Simulation summary

Fe8 Ga1 Mg1 Ti2 (R3m)
functional: DFT (r2SCAN)
magnetic moment per formula unit: 14.08 μB

Fe3Pt2Pd3 (P-4m2)
functional: DFT (PBE)
remark: another spin order may be lower
magnetic moment: 10.71 μB/formula unit

Ni5 Sb5 Ti4 (I-4)
functional: DFT (PBE)
total magnetic moment: 0.00 μB per formula unit

Na5Cr(PO4)2F2 (P-3)
functional: r²SCAN+U
magnetic moment: 3.00 μB per formula unit

Co1 Mg4 (C2/c)
functional: DFT (r2SCAN)
remark: another spin order may be lower
total spin moment per formula unit: 1.33 μB

ErCCl (C2/m)
functional: r²SCAN+rVV10
remark: 4f moments left out
net moment per formula unit: 0.00 μB

Be1 Nb4 Ti1 Zn2 (I4/mcm)
functional: DFT (PBEsol)
magnetic moment: 0.00 μB/formula unit

Br3 H2 N1 P1 (P1)
functional: r²SCAN+D4
total magnetic moment per formula unit: 0.00 μB

Cu1 Fe2 Li1 O6 (R32)
functional: AM05
remark: not the ground state
magnetic moment per formula unit: 5.42 μB

N1 O12 Pr5 Si3 (P6_3/m)
functional: DFT (r2SCAN)
remark: 4f moments left out
magnetic moment per formula unit: 0.00 μB

Ca2 Fe3 O8 Sc1 (Cm)
functional: hybrid DFT (HSE06)
remark: another spin order may be lower
magnetic moment: 15.00 μB per formula unit

Ba2 Fe2 O9 Sn1 Sr1 (P-3m1)
functional: DFT (PBEsol)
remark: another spin order may be lower
magnetic moment: 7.85 μB/formula unit

Ir3 Si4 W1 (R3)
functional: DFT (r2SCAN)
magnetic moment: 0.00 μB/formula unit

As1 Hf3 N1 (Cmcm)
functional: DFT (r2SCAN)
net magnetic moment: 0.00 μB/formula unit

O7 Sn1 Sr3 V1 (I4mm)
functional: PBE+U
total spin moment: 0.00 μB per formula unit

LiCa2Pd2 (Immm)
functional: DFT (r2SCAN)
total spin moment: 0.00 μB/formula unit